rhombohedral AlGaO3 in R3c, #161 by r2SCAN -> unit-cell volume (hexagonal axes, Z = 6) 271.2 Å³
rhombohedral AlInCo2O6 in R3, #146 by r2SCAN+U -> unit cell volume (hexagonal axes) 285.6 Å³, number of formula units Z 3, volume per atom 9.520 Å³